Simulation summary

RbHClF in Cm by r2SCAN → cell volume (8 atoms) 187.7 Å³
ScFe4Au in F-43m by r²SCAN+rVV10 → cell volume (Z = 4) 333.8 Å³
TaNbCN in P-6m2, hexagonal by PBEsol → cell volume (8 atoms) 87.59 Å³, volume per atom 10.95 Å³
ordered Ga0.5Al0.5N in R-3m, rhombohedral by PBEsol → cell volume (hexagonal axes, 12 atoms) 106.1 Å³
Ca3ZnO in Pm-3m, cubic by rMS-RPBEl → cell volume 118.2 Å³, number of atoms in the cell 5, volume per atom 23.64 Å³
Sr4Bi2O in I4/mmm, tetragonal by HSE06 → cell volume (14 atoms) 442.1 Å³, volume per atom 31.58 Å³
VNiSi in P6_3/mmc, hexagonal by HSE06 → cell volume 70.19 Å³, number of formula units Z 2
Rb2LiInI6 in Fm-3m, cubic by r²SCAN+rVV10 → cell volume (40 atoms) 1590 Å³
HfWVC3 in P-3m1, trigonal by MACE-MPA-0 (machine-learned potential) → cell volume (Z = 2) 126.7 Å³, volume per atom 10.56 Å³
Cd4TeSe3 in P-43m by PET-MAD-S 1.6+D3(BJ) (machine-learned potential) → cell volume (8 atoms) 239.0 Å³
In6Sb3PAs2 in P3m1, trigonal by PBE → cell volume (Z = 1) 389.4 Å³
Mg2Rh4AlSi in P4/mmm, tetragonal by r2SCAN → cell volume (Z = 1) 107.5 Å³, volume per atom 13.44 Å³
LiHf3Re2 in P-3m1, trigonal by r2SCAN → cell volume 104.5 Å³, number of atoms in the cell 6
Sr2ZnO2(SeO4) in P2_1/c, monoclinic by r2SCAN → cell volume (40 atoms) 612.4 Å³, volume per atom 15.31 Å³
chalcopyrite CuGaS2 in I-42d by HSE06 → cell volume 303.0 Å³, number of atoms in the cell 16
RbCrUO6(OH)·H2O in P2_1/c, monoclinic by r2SCAN → cell volume 812.0 Å³, number of atoms in the cell 56